Calculated properties

formula & space group & functional & computed energy band gap [eV] \\
\hline
intermetallic MgCuGa & I4mm, #107 & SCAN & 0.00 \\